Crystal & Symmetry & Functional & Remark & Ratio of bulk to shear moduli (K/G) & Longitudinal elastic wave velocity (vl) [km/s] & Speed of sound (transverse waves) [km/s] & Debye sound velocity vD [km/s] & Debye temperature θD [K] & Minimum phonon thermal conductivity [W m⁻¹ K⁻¹] \\
\hline
SrSb & P-62m & r2SCAN+rVV10 & - & 1.71 & 3.70 & 2.12 & 2.35 & 210 & 0.40 \\
Ca2MgCu2 & Immm & r2SCAN & metallic, and in good metals electrons carry most of the heat & 2.33 & 4.44 & 2.32 & 2.60 & 272 & 0.63 \\
Mg4FeO5 & P-1 & r2SCAN+U & - & 1.72 & 8.33 & 4.77 & 5.30 & 745 & 2.2 \\
SnGa4Sb2Se & I-42m & r2SCAN+rVV10 & - & 1.70 & 4.18 & 2.40 & 2.66 & 263 & 0.55 \\
HfAg2CaF8 & Pmmm & r2SCAN & - & 2.80 & 4.45 & 2.19 & 2.46 & 305 & 0.85 \\
Ba8PtAu4 & R-3m & r2SCAN & metallic, and in good metals electrons carry most of the heat & 2.07 & 2.24 & 1.21 & 1.36 & 114 & 0.21 \\
RuBiO4 & Pc & r2SCAN & - & 2.91 & 4.97 & 2.41 & 2.71 & 346 & 1.0 \\
AgPd3Sr2As4 & P-4m2 & r2SCAN & metallic, and in good metals electrons carry most of the heat & 2.77 & 4.25 & 2.10 & 2.36 & 256 & 0.63 \\